At the r2SCAN meta-GGA level, the Sr$_3$Zn$_4$ (001) surface in Immm shows a work function Φ of 2.44 eV. At the r²SCAN+rVV10 and r²SCAN level, GaAlSe$_3$ in Cc (remark: signs depend on the cell's orientation) shows an e31 coefficient of 0.01 C m⁻², an e32 coefficient of 0.00 C m⁻², an e33 coefficient of 0.03 C m⁻² and an e35 coefficient of 0.00 C m⁻². According to HSE06 hybrid DFT, Cs$_2$InBiBr$_6$ in Fm$\bar{3}$m (-2% (001) biaxial strain) has a calculated minimum direct energy gap of 1.001 eV, a hole eff. mass (directional harmonic avg.) of 0.088 m0, a strain energy per atom of 3.671 meV per atom and an average in-plane stress (tensile positive) of -0.873 GPa. At the r²SCAN+rVV10 level, the (103) face of manganese disulfide (MnS$_2$) in I$\bar{4}$2d shows a work function Φ of 5.83 eV. At the r²SCAN+rVV10 level, P-31c Ti6O(0001) on P63/mmc WSe2(0001) shows a shortest interfacial contact distance of 2.56 Å and an interfacial dipole of 0.462 eV. According to r2SCAN meta-GGA, Cr3B4 in Immm has a Cr 3d partial density of states at the Fermi level per eV per Cr atom of 0.87 and a B 2p partial density of states at the Fermi level per eV per B atom of 0.092. According to r2SCAN meta-GGA, NiIr$_3$Ga$_4$ in I4/mmm has a size of the Ga NMR quadrupolar coupling C$_Q$ of 10.1 MHz and a frequency of the uppermost Ga NQR line of 5.55 MHz. According to DFT (PBEsol), W$_2$TiSiC$_4$ in P3m1 (remark: without LO-TO splitting) has a highest Γ-point phonon frequency of 745 cm^-1. According to r2SCAN meta-GGA, Sr3Pt3Zn2 in Cmcm has a V$_{zz}$ at the Zn nucleus of 2.59 ×10²¹ V/m², an electric field gradient asymmetry η at the zinc nucleus of 0.68, a size of the Zn NMR quadrupolar coupling C$_Q$ of 7.64 MHz and a frequency of the uppermost Zn NQR line of 2.13 MHz. At the r²SCAN with spin–orbit coupling level, positive charge carriers (holes) in Au$_3$P$_{11}$ in Cm (remark: The undoped crystal's own electrons and holes change the coefficient by 10 μV/K or more up to 10¹⁸ per cm³ at 900 K, and the second set's often at heavier doping and lower temperature too. Those values hang on the gap, and on giving electrons and holes the same relaxation time. r2SCAN usually makes a gap too narrow. HSE06 gives these bands a gap of 1.06 eV) shows a S (900 K, doping 1e+18 cm⁻³) of 248 μV/K, a S (900 K, doping 1e+19 cm⁻³) of 304 μV/K, a S (900 K, doping 1e+20 cm⁻³) of 145 μV/K and a S (900 K, doping 1e+21 cm⁻³) of 84 μV/K. At the r²SCAN+rVV10 with HSE06 band edges level, Pm$\bar{3}$m NdCd(100)/P4/nmm WO$_3$(001) (remark: this method failed a lab check: a barrier's change between two metals on one substrate; 4f levels left out) shows a Schottky barrier height for electrons of -1.00 eV and a Schottky barrier height for holes of 2.66 eV. According to HSE06 hybrid DFT, Pd$_7$Al$_3$ in C2/m (-1.6% (010) biaxial strain) has a volume of 14.2 Å^3/atom. At the r²SCAN with spin–orbit coupling level, Fe$_2$Pd$_8$Te in C2/m shows a spin magnetization of 0.58 T. According to r2SCAN meta-GGA, Y$_7$AsS$_5$ in Cmcm has a volume of 22.3 Å^3/atom. According to r2SCAN meta-GGA, Co$_4$Rh$_3$Ir$_2$ in C2/m has a volume of 12.8 Å^3/atom. At the r²SCAN+rVV10 level, Pmc2$_1$ AlInN$_2$(010) [wurtzite (10-10)] covered by P4/mmm MnPd(101) (remark: this method failed a lab check: work of separation) shows a W$_{sep}$ of 2.34 J/m². According to r2SCAN meta-GGA, Li$_3$CeS$_3$ in R$\bar{3}$ has a hull distance of 29 meV per atom, a cohesive energy of 4.32 eV per atom and a crystallographic density D$_x$ of 2.93 g/cm³. According to r2SCAN meta-GGA, the C–vacancy pair moving on the O sublattice in zinc(II) oxide (ZnO) (net charge 0) has a 3D migration energy barrier E$_m$ of 1.81 eV and an energy at the top of the highest solute-atom jump of 0.91 eV. At the MACE-MPA-0 (machine-learned potential) level, MnFe$_4$Pt$_3$Ni$_4$ in Pmmm (remark: without LO-TO splitting) shows a highest Γ-point phonon frequency of 244 cm^-1. At the r²SCAN, from the Fermi surface level, Zr$_2$Zn$_2$Al in Cmmm shows a ⟨ħω_p⟩ of 3.15 eV. According to DFT (PBEsol), Hf$_3$MoAl$_2$ in P$\bar{3}$m1 (remark: without LO-TO splitting) has a highest Γ-point phonon frequency of 319 cm^-1. According to r2SCAN meta-GGA, Mn4Ni15Pd in P4/mmm has an on-site magnetic moment m_Pd of 0.27 μB. At the r2SCAN meta-GGA level, MgPdAl in Amm2 shows a crystallographic density D$_x$ of 5.17 g/cm³, a decomposition energy ΔE$_d$ (compound minus competing phases) of 127 meV per atom, a cohesive energy of 3.67 eV per atom and a DOS at the Fermi level of 0.37 per eV per atom. At the r²SCAN+rVV10 level, C2/c Ta$_2$O$_5$(100) covered by Pm$\bar{3}$m HfIr$_3$(111) (remark: this method failed a lab check: work of separation) shows a W$_{sep}$ of 1.90 J/m².